Simulation summary

Task: estimate the HSE06 result for the (001) surface of RbBiSiS4 in P21/c (ending in Rb over S, from the bulk band edges).
Answer: surface electron affinity 1.75 eV

Task: estimate the HSE06 result for hexagonal β-copper(I) thiocyanate(21$\bar{3}$0) (terminated by CuSCN over CuSCN, from the bulk band edges).
Answer: surface electron affinity 2.35 eV

Task: estimate the r2SCAN+rVV10 result for YPSe$_3$S(001) in P$\bar{1}$ (terminated by Se over SeS, from the bulk band edges).
Answer: surface electron affinity 4.49 eV

Task: estimate the HSE06 result for the (101) surface of ZrS (zirconium monosulfide) in I4$_1$md (terminated by a half layer of S over S and Zr, from the bulk band edges).
Answer: surface electron affinity 4.42 eV